Computed values

Au1 Ba1 Ga2 Sn1 (space group Imm2, orthorhombic) by r2SCAN meta-GGA → average Bader volume per Ba atom 26.5 Å^3, average Bader volume per Au atom 28.0 Å^3, average Bader volume per Ga atom 21.0 Å^3, average Bader volume per Sn atom 25.9 Å^3
Al1 As3 In3 P1 (space group Pmm2, orthorhombic), at 4 gigapascals by HSE06 hybrid DFT (remark: without LO-TO splitting) → highest optical phonon frequency at Γ 417 1/cm